Computed values

Within r²SCAN+rVV10, Zn3BeSe4 in P-43m is found to have a unit cell volume (8 atoms) of 168.0 Å³.

Within revPBE+D3, rock-salt TmAs in Fm-3m is found to have a volume of the conventional unit cell of 180.2 Å³, a number of atoms in the cell of 8 and a volume per atom of 22.52 Å³.